Formula; Theory; Remark; Gate dielectric density [g/cm3]; Insulator ε∞
interface between a-Ge2Sm2O7 and GaN; DFT (r2SCAN); a learned potential made the glass; 5.545; 3.304
amorphous Hf0.9Ga0.1O1.42N0.35 on 4H-SiC; DFT (r2SCAN); a learned potential made the glass; 9.037; 4.696
interface between a-BeO and GaN; DFT (r2SCAN); a learned potential made the glass; 2.383; 2.650
interface between a-InPO4 and GaN; DFT (r2SCAN); a learned potential made the glass; 3.794; 2.594